{"compound": "Cu5NiRu2", "space_group": "C2/m", "method": "r²SCAN", "shortest bond length from Ni to its first coordination sphere [Å]": 2.443, "longest Ni bond length in the first coordination shell [Å]": 2.986}